Computed values

Mg4InSbTe4 (#160) was studied in r2SCAN, where its density equals 4.10 g/cm³, its energy above competing phases equals 24 meV/atom and its cohesive energy equals 2.96 eV/atom.
GdMg4 (R-3m) was studied in PBE, where its bulk modulus equals 36 GPa.